Calculated properties

Na6CeO5 [I4mm] by r2SCAN => max. phonon frequency 605 cm⁻¹, highest longitudinal-optic mode frequency at the Brillouin zone centre 598 cm⁻¹, phonon band center 249 cm⁻¹, Debye temperature from the mean phonon frequency 478 K, largest phonon band gap 19 cm⁻¹, ZPVE 46.3 meV/atom
TmBi2O4Br [P4/mmm] by r2SCAN => max. phonon frequency 594 cm⁻¹, phonon band center 254 cm⁻¹, Debye temperature from the mean phonon frequency 488 K, largest phonon band gap 0 cm⁻¹, ZPVE 47.3 meV/atom, gravimetric heat capacity at constant volume (298 K) 0.233 kJ/(kg K)
monoclinic dibarium magnesium disilicate by r2SCAN => max. phonon frequency 1054 cm⁻¹, highest longitudinal-optic mode frequency at the Brillouin zone centre 1054 cm⁻¹, phonon band center 417 cm⁻¹, Debye temperature from the mean phonon frequency 800 K, largest phonon band gap 171 cm⁻¹, ZPVE 77.5 meV/atom
LaY7O12 [I2_12_12_1, orthorhombic] by r2SCAN => max. phonon frequency 612 cm⁻¹, highest longitudinal-optic mode frequency at the Brillouin zone centre 612 cm⁻¹, phonon band center 311 cm⁻¹, Debye temperature from the mean phonon frequency 596 K, largest phonon band gap 31 cm⁻¹, ZPVE 57.8 meV/atom